{"formula": "Ti4HfN5", "sg": "I4/mmm, No. 139", "xc": "r²SCAN", "cell volume (20 atoms) [Å³]": 199.9}